inverse spinel ferrous orthotitanate (Imma) was studied in B3LYP, where its total spin moment equals 0.00 μB per formula unit.

Within r2SCAN+rVV10, tetragonal manganese nickel beryllium antimonide (Mn₅Ni₄Be₂Sb) (P4/mmm) (remark: the magnetic order is undecided) is found to have a total spin moment of 0.00 μB per formula unit.

rhombohedral cobalt iron chloride (CoFeCl₆) (R3) was studied in r2SCAN+U, where its total spin moment equals 0.00 μB per formula unit.

Within r2SCAN meta-GGA, rhombohedral strontium bismuth iodide (Sr₂BiI) (R3̄m) is found to have a total spin moment of 0.00 μB per formula unit.

Within r2SCAN+rVV10, ZnIn2GeN4 (I-4) is found to have a total spin moment of 0.00 μB per formula unit.

cubic potassium rhodium indium hydride (K₂RhInH₆) (Fm3̄m) was studied in HSE06 hybrid DFT, where its total spin moment equals 0.00 μB per formula unit.

monoclinic SnInZnCu₃O₆ (P2₁) was studied in HSE06 hybrid DFT, where its total spin moment equals 0.00 μB per formula unit.

Co3Ni2BeGe3 (P63/mmc) was studied in r2SCAN meta-GGA, where its total spin moment equals 2.49 μB per formula unit.

Within r2SCAN meta-GGA, hexagonal Y-Ni-Pt compound YNiPt (P6₃/mmc) (remark: the magnetic order is undecided) is found to have a total spin moment of 0.00 μB per formula unit.

Within r2SCAN meta-GGA, tetragonal Lu-Zn compound LuZn₁₂ (I4/mmm) is found to have a total spin moment of 0.00 μB per formula unit.

cubic molybdenum cobalt silicide (MoCoSi) (F4̄3m) was studied in r2SCAN meta-GGA (remark: another spin order may be lower), where its total spin moment equals 0.89 μB per formula unit.

Within r2SCAN+rVV10, orthorhombic Rb-In-Bi compound Rb₃In₂Bi₃ (Cmcm) is found to have a total spin moment of 0.00 μB per formula unit.

Within r2SCAN meta-GGA, Tl2BaSnTe4 (I-42m) is found to have a total spin moment of 0.00 μB per formula unit.

monoclinic Ta-W compound Ta₅W (C2/m) was studied in r2SCAN meta-GGA, where its total spin moment equals 0.00 μB per formula unit.

trigonal silver indium disulfide (AgInS₂) (P3m1) was studied in r2SCAN meta-GGA, where its total spin moment equals 0.00 μB per formula unit.

rhombohedral lanthanum manganese gallium oxide (La₂MnGaO₆) (R3̄) was studied in PBEsol+U (remark: another spin order may be lower), where its total spin moment equals 4.0 μB per formula unit.

Within r2SCAN+rVV10, AgI2 (P-3m1) is found to have a total spin moment of 0.00 μB per formula unit.

Within r2SCAN meta-GGA, TaW5BeGe (Pmm2) is found to have a total spin moment of 0.00 μB per formula unit.

tetragonal beryllium manganese oxide (BeMnO₂) (I4̄2d) was studied in r2SCAN meta-GGA (remark: not the ground state), where its total spin moment equals 5.0 μB per formula unit.

TaAs (P-6m2) was studied in DFT (PBEsol), where its total spin moment equals 0.00 μB per formula unit.

Within r2SCAN meta-GGA, tetragonal potassium ruthenium phosphide (KRu₂P₂) (I4/mmm) is found to have a total spin moment of 0.00 μB per formula unit.

Within r2SCAN meta-GGA, rhombohedral iron chromium tungsten nitride (Fe₂CrW₂N₅) (R3m) is found to have a total spin moment of 3.03 μB per formula unit.

Within r2SCAN+U, monoclinic tungsten(IV) oxide is found to have a total spin moment of 0.00 μB per formula unit.

Within rMS-RPBEl, orthorhombic Fe-Co compound FeCo₇ (Fmmm) is found to have a total spin moment of 14.95 μB per formula unit.